formula & space group & system & method & remark & static relative permittivity & experiment \\
\hline
TiBaB2O6 & Pmn2_1 & - & DFT-r2SCAN & - & 11.7 & TiBaB2O6 (R-3): static permittivity 11.5 (ceramic, microwave frequency) \\
ordered Ge0.8Si0.2 & I4_1/a & - & r2SCAN+rVV10 & - & 14.9 & - \\
HgTl2Br4 & Pbam & - & r2SCAN+rVV10 & - & 19.1 & - \\
ordered In0.5Al0.5N & P3m1 & - & DFT-PBE & doubtful & 11.3 & - \\
ordered Zr0.5Ti0.5O2 & P2_12_12 & - & DFT-r2SCAN & - & 73.1 & Zr0.5Ti0.5O2 (ordered (low-temperature form)): static permittivity 39.7 (ceramic, at 8.5 GHz, 96% dense, slow cooled, cation-ordered) \\
Li2GeO3 & Pna2_1 & - & DFT-r2SCAN & - & 6.3 & Li2GeO3 (Cmc21): static permittivity 9.5 \\
SnCa2O4 & Pbam & - & DFT-HSE06 & - & 11.9 & - \\
ZnLaPO & P4/nmm & - & DFT-r2SCAN & - & 24.0 & - \\
La2LiSbO6 & R-3 & - & DFT-r2SCAN & - & 31.0 & - \\
Mg3ZnSnSiO8 & R3m & - & DFT-PBEsol & - & 11.5 & - \\
LuRb3Ge3O9 & C222_1 & - & DFT-r2SCAN & - & 7.8 & - \\
ordered Mg0.5Zn0.5Se & P3m1 & - & DFT-PBE & - & 9.1 & - \\
Cs2SiF6 & Fm-3m & - & r2SCAN+D3(BJ) & - & 4.7 & - \\
CLYC (YLiCs2Cl6) & - & under uniaxial strain of +1% in the [110] direction & DFT-r2SCAN & - & 9.8 & - \\
ordered Cd0.5Zn0.5Sb2 & F222 & - & r2SCAN+rVV10 & - & 31.1 & - \\
AlLuF6 & Pca2_1 & - & DFT-r2SCAN & - & 5.4 & - \\